* Ti9PbO20 in #12: DFT-r2SCAN unit cell volume 648.6 Å³, number of formula units Z 2